SSc5Se4 (space group No. 87) by PBEsol => energy of formation -1.8 eV per atom
Cs2CuScCl6 (space group Fm-3m) by r2SCAN+rVV10 => energy of formation -2.1 eV per atom
Nd3Ni13B2 (space group P6/mmm) by RPBE => energy of formation -0.4 eV per atom
HfP2ScV2 (space group No. 107) by AM05 (remark: doubtful: it includes the strain energy of another functional's geometry) => energy of formation -1.1 eV per atom
Ca4In4AsP3 (space group Pm) by SG4 (remark: doubtful: it includes the strain energy of another functional's geometry) => energy of formation -0.6 eV per atom
O4SeZr (space group No. 62) by r²SCAN => energy of formation -2.3 eV per atom
EuLiPSe4 (space group No. 40) by r2SCAN+rVV10 => energy of formation -1.0 eV per atom
RuAl2 (space group Fddd) by HSE06 (remark: doubtful: it includes the strain energy of another functional's geometry) => energy of formation -0.9 eV per atom
FeIrRh2 (space group No. 119) by r²SCAN => energy of formation -0.1 eV per atom
Zn4Hg3Se3Te4 (space group R3m) by SG4 => energy of formation -0.3 eV per atom
CuFePtCr2Te4 (space group P3m1) by r²SCAN => energy of formation -0.2 eV per atom
V2AgO6 (space group P-1) by PBEsol => energy of formation -1.9 eV per atom